At the TASK level, Li2LaRhO4 in P2/m, monoclinic (remark: doubtful) shows a directional harmonic mean hole mass ⟨1/mh*⟩⁻¹ of 3.873 m0. According to DFT-r2SCAN, CaTlH in P4/nmm, tetragonal has a reflectance (λ = 450 nm) of 61 %, a reflectance (λ = 550 nm) of 60 %, a reflectance (λ = 633 nm) of 55 % and a reflectance (λ = 650 nm) of 55 %. According to DFT-r2SCAN, Co5B16 in Pmma, orthorhombic (at 600 K) has a size of cubic forces relative to harmonic forces in per cent for classical thermal motion of 21, a four-phonon scattering as a percentage of all scattering of heat-carrying phonons of 7 and an off-diagonal contribution to lattice thermal conductivity in percent of 11. At the DFT-r2SCAN level, Li3MgBe2P3 in I4mm shows an E_f of -0.68 eV atom⁻¹. According to DFT-r2SCAN, SmCo2P2 in P4/nmm, tetragonal has a density of 7.74 g/cc, a signed distance to the hull of all other phases (positive above) of 40 meV/atom and a total DOS at the Fermi energy of 0.45 per eV per atom. According to DFT-r2SCAN, Sr2AlO3F in P4/nmm, tetragonal (at 600 K) has a median group velocity vg of the heat carriers in the most thermally resistive direction of 2.4 km s⁻¹ and a τ_median of heat carriers along the axis of smallest κ of 7.2 ps. At the DFT-r2SCAN level, ErWO4Br in P-1, triclinic shows an a-axis hole effective mass of 0.39 m0. At the DFT-HSE06 level, LaRhSi2 in R-3m, rhombohedral shows a near-Fermi-level density of states (DOS, window half-width ≈ 0.2 eV) of 0.322 states/eV per atom and a Fermi velocity averaged over the Fermi surface of 5.744 10⁵ m/s. At the DFT-r2SCAN level, Mg3TaRh4 in R-3m, rhombohedral shows an average Bader volume per Mg atom of 5.1 Å3, an average Bader volume per Ta atom of 13.4 Å3 and an average Bader volume per Rh atom of 22.8 Å3. According to r2SCAN with HSE06 band edges, S_i in Mg3HgS4 in P-43m, cubic (remark: further charges may be stable) has a ZPL (e⁻ capture at q = +2) of 2.17 eV, a dFC (electron capture, initial charge state +2) of 1.62 eV, a mean phonon energy Eph for capture of an electron by the +2 charge state of 26 meV, a lower bound on the HR factor for electron capture at charge +2 of 61.3 and a classical activation energy for non-radiative electron capture by a centre of charge +2 of 0.05 eV. According to DFT-r2SCAN, Na2Cr2SnS6 in C2/m, monoclinic has an occupied S 3p band center relative to the valence band maximum of -2.19 eV. According to DFT-r2SCAN, Rb2MnAs2 in Ibam (remark: the magnetic order is undecided) has a largest site-resolved magnetic moment of 3.42 Bohr magnetons, a saturation magnetization of 0.21 T, an absolute value of the spin polarization at EF of 100 % and a ferromagnetic stabilization energy relative to the lowest competing magnetic order of 3 meV per magnetic atom. At the DFT-r2SCAN level, Mg2ZnGa2 in Amm2 shows a C44 of 20.0 GPa, a C55 of 11.5 GPa and a C66 of 23.8 GPa. At the r2SCAN+U level, Mn2P5O16 in P2/c, monoclinic shows a pressure coefficient of the band gap dE_g/dP of 9.5 meV/GPa, a calculated band gap volume deformation potential of -0.46 eV, a calculated slope of the minimum direct gap vs. ln(V/V0) of -0.46 eV, a volume dependence of the magnetic moment, ∂ln m/∂ln V of 0.17 and a bulk modulus of 49.0 GPa. According to DFT-r2SCAN, Ca4Ti3O10 in I4/mmm, tetragonal (remark: has imaginary modes; without LO-TO splitting) has an ω_max(Γ) of 798 cm-1. At the r2SCAN+rVV10 with HSE06 band edges level, V_Ca in olivine-type Ca2SiSe4 (site 4c at 0.23 0.25 0.48) shows a full width at half maximum of the emission band at room temperature for electron capture at charge -1 of 0.38 eV. According to DFT-r2SCAN, SrMg2In4 in I4/mmm has an absorption cross section per unit volume of a small sphere in water from 400 to 700 nm of 11 μm²/μm³ and an absorption cross section per unit volume of a small sphere in water from 700 to 1350 nm of 3.5 μm²/μm³. At the r2SCAN + SOC level, conduction-band electrons in Ba2Zn2O2TeSe in P3m1, trigonal shows a thermoelectric power (TEP) at 900 K with doping of 1e+18 per cubic centimetre of -492 μV K⁻¹, a thermoelectric power (TEP) at 900 K with doping of 1e+19 per cubic centimetre of -295 μV K⁻¹ and a thermoelectric power (TEP) at 900 K with doping of 1e+20 per cubic centimetre of -111 μV K⁻¹. According to DFT-r2SCAN, TiRuZn4 in F-43m, cubic has an E_above_hull of 10 meV/atom, a cohesive energy of 3.11 eV atom⁻¹ and a density of 8.38 g/cc. At the r2SCAN with HSE06 band edges level, As_Si in Zn2GeSiP4 in I-4, tetragonal shows a number of unpaired spins in charge state +1 of 0.00, a number of unpaired spins in charge state 0 of 1 and a number of unpaired spins in charge state -1 of 0.00. At the DFT-r2SCAN level, TlAgHgF6 in P42nm shows a number of electrons in occupied 6s states per Tl atom of 0.7, an occupied Tl 6s band centre relative to EF of -6.90 eV, a number of electrons in occupied 6p states per Tl atom of 0.5, an occupied Tl 6p band centre relative to EF of -4.75 eV, a number of electrons in occupied 4d states per Ag atom of 9.8 and an occupied Ag 4d band centre relative to EF of -0.82 eV. At the DFT-r2SCAN level, amorphous Fe60B25Nb15 (remark: a learned potential made the glass) shows a harmonic cV at 500 K of 0.464 J g⁻¹ K⁻¹ and a harmonic cV at 600 K of 0.474 J g⁻¹ K⁻¹. According to strained cells' stresses (r2SCAN), Y3Au3Sb4 in I-43d, cubic (temperature: 300, bands: hse06, carriers: electrons, doping: 19) has a longitudinal elastic constant cl (input to AMSET) of 141 GPa. According to r2SCAN+U, FrZnVF6 in Imma has a m*h,∥c of 42 m0 and an a-axis hole effective mass of 47 m0. According to DFT-r2SCAN, LaSc3 in P-6m2, hexagonal has a dNN(Sc–Sc) of 3.21 Å and a dNN(La–La) of 3.41 Å. According to r2SCAN+rVV10+SOC, Hf2Pd2Te7Cl in P-3m1, trigonal (middle pair) (remark: doubtful: it includes the strain energy of another functional's geometry) has a pair interaction energy (negative = attractive) of 0.954 eV. At the r2SCAN with HSE06 band edges level, O_i in MgTe2O5 in Pbcn, orthorhombic (in the growth that favours it most) (remark: further charges may be stable) shows an E_form at the VBM (q = 0) of 2.02 eV, an E_form at the VBM (q = -1) of 3.23 eV and an E_form at the VBM (q = -2) of 4.65 eV. According to DFT-HSE06, BeWN2 in P63mc, hexagonal has a calculated energy gap of 1.88 eV. According to r2SCAN+U, K4Cu3CdF12 in Im-3m, cubic has an average Bader volume per K atom of 18.3 Å3, an average Bader volume per Cu atom of 8.5 Å3, an average Bader volume per Cd atom of 13.3 Å3 and an average Bader volume per F atom of 13.9 Å3. At the DFT-r2SCAN level, CrO(PO4) in Pnma shows a largest site-resolved magnetic moment of 0.78 Bohr magnetons, a saturation magnetization of 0.00 T and a ferromagnetic stabilization energy relative to the lowest competing magnetic order of -7 meV per magnetic atom. According to DFT-r2SCAN, NaCl-type thorium monophosphide has a phonon energy ħω below which 50% of the resistivity ρ(77 K) arises of 12 meV. At the DFT-r2SCAN level, Sr3B2S6 in C2/c, monoclinic shows a conduction-band effective mass 2° off the bc-plane normal of 1.2 m0, an electron effective mass along b of 1.5 m0 and an electron effective mass me* at 2° from c of 6.2 m0.